1. Cd1 Cu1 Y1 (P-62m, No. 189): HSEsol cell volume V 183.2 Å³, number of atoms in the cell 9